Formula, Symmetry, Method, Remark, Result
La2PdAgO6, R-3, r²SCAN, -, unit cell volume (hexagonal axes) 398.9 Å³; number of atoms in the cell 30
Pb3Ge8C, "Pm, monoclinic", PET-OMat-S (machine-learned potential), -, unit cell volume (Z = 1) 309.1 Å³; volume per atom 25.76 Å³
GdFe3(BO3)4, "R32, rhombohedral", PBE+D3, D3 may have made this false, "unit cell volume (hexagonal axes, Z = 3) 609.0 Å³"
Sr3SSe2, "P-3m1, trigonal", HSE06, -, unit cell volume 178.0 Å³; number of atoms in the cell 6
rock salt AgBr, "Fm-3m, cubic", PET-OMAD-S (machine-learned potential), -, unit cell volume (Z = 4) 182.9 Å³
TaIr4Sn, "I4/mmm, tetragonal", r²SCAN, -, unit cell volume (Z = 4) 422.2 Å³
Nb3Mo2VC2N4, "Cm, monoclinic", GGA-PBEsol, -, unit cell volume (Z = 2) 244.9 Å³
ZrCo2Si3, "I4/mmm, tetragonal", SevenNet-l3i5 (machine-learned potential), -, unit cell volume 336.0 Å³; number of atoms in the cell 24
Bi2Se, "P-3m1, trigonal", r2SCAN+rVV10, -, unit cell volume 285.5 Å³; number of atoms in the cell 9; volume per atom 31.72 Å³
In2Sb2SeSTe4, Cm, rVV10, -, unit cell volume 620.4 Å³; number of formula units Z 2; volume per atom 31.02 Å³
Mo2Rh, "I4/mmm, tetragonal", LDA, -, unit cell volume (Z = 2) 86.86 Å³
La2BiRhO6, "P2_1/c, monoclinic", r²SCAN, -, unit cell volume 287.2 Å³; number of formula units Z 2
InV3O8, "P1, triclinic", r2SCAN+U, -, unit cell volume (Z = 1) 148.8 Å³
Mn2SnO4, "Imma, orthorhombic", r2SCAN+U, -, unit cell volume 352.8 Å³; number of atoms in the cell 28
Zr2ZnAs, "P2_1/m, monoclinic", r²SCAN, -, unit cell volume 148.6 Å³; number of atoms in the cell 8
Ag4CuAuTa2Te8, "I-4m2, tetragonal", PET-OMat-S (machine-learned potential), -, unit cell volume (32 atoms) 1040 Å³; volume per atom 32.49 Å³